With r2SCAN meta-GGA, we obtain for the cadmium tin selenide Cd5Sn3Se8 (R-3m) (remark: without LO-TO splitting) a top optical phonon of 155 cm-1.
Calculations on the rubidium plutonium zirconium oxide Rb2Pu3ZrO12 (Cm) with r2SCAN meta-GGA yield a hole mass (at 2° from c) of 3.6 m_e, a hole mass (at 2° from the normal to the bc plane) of 19 m_e and a hole mass (along b) of 29 m_e.
Calculations on the barium lead zirconium oxide BaPbZr2O6 (R3) with r2SCAN meta-GGA yield a net moment of 0.00 μB/atom.
Calculations on the potassium chromium tin oxide KCrSnO4 (Pm) with r2SCAN+U yield a Neel temperature of 29 K, a mean field temperature of 75 K, a Curie Weiss temperature of 31 K, a magnon bandwidth of 23 meV and a fastest magnon speed of 3.0 km/s.